compound, functional, remark, result
P6/mmm NdGa2 (10-11)/Im-3m W (100), r2SCAN+rVV10, -, work per unit area to separate the interface into two free surfaces 3.47 J/m^2; minimum interfacial distance 2.52 angstrom; ΔΦ (NdGa2 relative to W) -0.49 eV
P63mc CdS (11-20)/P-1 Ca2V2O7 (101), r2SCAN+rVV10, -, work per unit area to separate the interface into two free surfaces 0.526 J/m^2; minimum interfacial distance 2.28 angstrom; interface dipole potential 1.05 eV
P6/mmm YGa2 (0001)/P63/mcm Ti5Si3 (0001), r2SCAN+rVV10, -, work per unit area to separate the interface into two free surfaces 3.21 J/m^2; minimum interfacial distance 2.57 angstrom; ΔΦ (YGa2 relative to Ti5Si3) 1.14 eV
Fm-3m KF(100) on Pmc21 AlGaN2(100) [wurtzite (11-20)], r2SCAN+rVV10, -, work per unit area to separate the interface into two free surfaces 1.18 J/m^2; minimum interfacial distance 1.99 angstrom; interface dipole potential -5.32 eV
P4/nmm PrSF (001)/Cmme Pb2OClF (010), r2SCAN+rVV10, -, work per unit area to separate the interface into two free surfaces 0.57 J/m^2; minimum interfacial distance 2.88 angstrom; interface dipole potential 0.18 eV
Ca (111) deposited on thortveitite-type Y2Si2O7 (111), r2SCAN+rVV10, this method failed its lab check, reversible work per unit area to separate the interface into two free surfaces 1.28 J/m^2; adhesion energy Wad (capped at twice the metal's surface energy) 1.12 J/m^2; angle of contact 0 deg
P2/c ZnWO4 (010)/R-3m GaGeTe (0001), r2SCAN+rVV10, -, work per unit area to separate the interface into two free surfaces 0.304 J/m^2; minimum interfacial distance 3.29 angstrom; interface dipole potential 0.133 eV
Pnma YCuS2 (100)/P21/c ZrO2 (111), r2SCAN+rVV10, -, work per unit area to separate the interface into two free surfaces 1.03 J/m^2; minimum interfacial distance 2.25 angstrom; interface dipole potential 0.75 eV